DFT results

According to r2SCAN meta-GGA, the Nb-W-Mo compound NbWMo$_{2}$ [P4/mmm, no. 123] has an interband ε$_{2}$ averaged over 800–2500 nm of 28.

At the r²SCAN+rVV10 level, copper rhenium chloride (Cu$_{2}$ReCl$_{6}$) [R-3, no. 148] shows a magnetization M of 0.0 μB/atom.

At the optB88-vdW level, Mo [Im-3m] shows an aggregate shear modulus of 115 GPa, a tensile modulus (isotropic) of 301 GPa, a polycrystalline Poisson's ratio ν of 0.309, an elastic constant C$_{11}$ of 461 GPa, an elastic constant C$_{12}$ of 164 GPa and an elastic constant C$_{13}$ of 164 GPa. As measured, Mo (Im-3m) has a shear modulus of 122 GPa (298 K), a Young's modulus of 325 GPa (293 K), a Poisson's ratio of 0.3, a C11 of 459 GPa (single crystal, 298 K) and a C12 of 176 GPa (bcc, single crystal, 298 K).

At the r²SCAN shifted to the HSE06 gap level, barium cadmium ruthenium oxide (Ba$_{3}$CdRuO$_{6}$) [R-3c, no. 167] shows a theoretical absorption onset energy minus bandgap of 0.13 eV, a direct optical absorption onset E$_{onset}$ at 10 μm⁻¹ of 2.08 eV and a theoretical maximum power conversion efficiency of a 0.5 μm thick solar cell from direct absorption of 15.3 %.

At the r²SCAN+rVV10 with HSE06 band edges level, F incorporated on the Se sublattice in As4 Se8 Si1 [F-43m, no. 216] (site 16e at 0.12 0.12 0.12) shows a (-/+) charge transition level above the VBM of 0.93 eV and a (-/+) charge transition level below the CBM of 0.10 eV.

At the PBEsol+SOC level, BaSr2Al2Sn2 [Immm] shows an intrinsic resistivity at 300 K of 64 micro-ohm cm.

At the r2SCAN meta-GGA level, the quaternary Heusler CrFeCoGa (100) surface (top layer half a layer of FeCo, then CrGa) shows a WF of 4.1 eV.

At the r2SCAN meta-GGA level, the Mg-Zr compound Mg$_{3}$Zr$_{4}$ [P6$_{3}$/m, no. 176] shows an intensity reflection coefficient at 450 nm of 61 %, an intensity reflection coefficient at 550 nm of 57 %, an intensity reflection coefficient at 633 nm of 55 % and an intensity reflection coefficient at 650 nm of 56 %.